When rhombohedral NaN3 is calculated with DFT (PBEsol) (remark: without LO-TO splitting), the top zone-centre optical mode is 2251 cm^-1.